First-principles data

| Compound | Symmetry | Functional | Result |
|---|---|---|---|
| Co3Hf2Zn2 | C2/m | r2SCAN + SOC | magnetic anisotropy constant 0.96 MJ/m³; magnetic anisotropy energy 0.20 meV per magnetic atom; magnetic anisotropy field 6.7 T; magnetic hardness parameter 3.07; bound on the energy product 26 kJ/m³; spin magnetisation 0.36 T |
| IrNi2Pd | Pmmm | r2SCAN + SOC | magnetic anisotropy constant 4.58 MJ/m³; magnetic anisotropy energy 0.72 meV per magnetic atom |
| NbMnGe | P-62m | r2SCAN + SOC | magnetic anisotropy constant -0.27 MJ/m³; magnetic anisotropy energy -0.079 meV per magnetic atom |
| Co3Ti2 | I4/mmm | r2SCAN + SOC | magnetic anisotropy constant -0.81 MJ/m³; magnetic anisotropy energy -0.11 meV per magnetic atom; spin magnetisation 0.57 T |